First-principles data

Task: estimate the revPBE result for a slab model of the (001) surface of FeB (thickness ~8 Å, Mn replacing the outermost Fe atoms).
Answer: work function φ 4.47 eV

Task: estimate the r2SCAN meta-GGA result for the (0001) surface of Ti2SnN (space group P63/mmc).
Answer: work function φ 4.97 eV

Q: What does rSCAN give for the (11-20) surface of AlB₂ (space group P6/mmm) (9.0-Å-thick slab)?
A: The work function φ is 4.90 eV.

Task: estimate the r2SCAN meta-GGA result for the (101) surface of β-PtO₂ (space group Pnnm).
Answer: work function φ 6.36 eV

Q: What does DFT-LDA give for the (110) surface of ordered Cs₀.₂₅K₀.₇₅ (space group P4/mmm) (11.3-Å-thick slab)?
A: The work function φ is 1.09 eV.

Task: estimate the GGA-PBE result for the (100) surface of W₄Ti (space group C2/m) (12.9-Å-thick slab).
Answer: work function φ 4.44 eV

Task: estimate the r2SCAN meta-GGA result for the (101) surface of PbAuCa (space group Pnma).
Answer: work function φ 3.27 eV

Task: estimate the r2SCAN meta-GGA result for the (132) surface of Pt₂ScSi (space group Cmcm).
Answer: work function φ 4.11 eV

Task: estimate the WC result for the (010) surface of FeB-type TiSi (3.6-Å-thick slab).
Answer: work function φ 4.08 eV

Task: estimate the PBE+D3(BJ) result for a two-dimensional crystal of SnTiSe₄ (space group C2/m) (2 layers thick).
Answer: work function φ 5.71 eV

Task: estimate the rev-vdW-DF2 result for a sheet of TiMoTe4 (space group C2/m) (2 layers).
Answer: work function φ 5.27 eV

Q: What does DFT-LDA give for the (100) surface of TiTaSi₂ (space group Cmmm) (10.5-Å-thick slab)?
A: The work function φ is 4.31 eV.

Task: estimate the DFT-LDA result for a sheet of SnSSe.
Answer: work function φ 5.96 eV

Task: estimate the GGA-PBE result for the (331) surface of Sr2Ir (space group Fm-3m).
Answer: work function φ 2.61 eV

Q: What does r2SCAN meta-GGA give for the (101) surface of OsMgSi (space group Pnma)?
A: The work function φ is 3.84 eV.

Task: estimate the GGA-PBE result for the (100) surface of MgSb₂ (space group P2₁/m) (9.1-Å-thick slab).
Answer: work function φ 4.30 eV

Task: estimate the GGA-PBEsol result for the (001) surface of Ta₃Ge₄Si₂ (space group C222) (6.7-Å-thick slab).
Answer: work function φ 4.29 eV

Task: estimate the r2SCAN meta-GGA result for the (110) surface of L12 Pt3Sn (space group Pm-3m).
Answer: work function φ 4.92 eV

Task: estimate the r2SCAN meta-GGA result for the (110) surface of PtBaP (space group P2₁3).
Answer: work function φ 1.85 eV

Q: What does GGA-PBE give for the (010) surface of Sn₂CuPt (space group Pnnm) (7.1-Å-thick slab)?
A: The work function φ is 4.10 eV.

Task: estimate the r2SCAN meta-GGA result for the (111) surface of Cu3Ga (space group Pm-3m).
Answer: work function φ 4.83 eV

Q: What does GGA-PBEsol give for the (11-20) surface of ordered FeNiAs₀.₅P₀.₅ (space group R-3m) (3.7-Å-thick slab)?
A: The work function φ is 4.63 eV.

Q: What does GGA-PBE give for the (010) surface of GaLaBa (space group Cmcm)?
A: The work function φ is 2.25 eV.

Q: What does GGA-PBE give for the (100) surface of Ni₂HfSi₂ (space group I4/mmm) (3.7-Å-thick slab)?
A: The work function φ is 4.40 eV.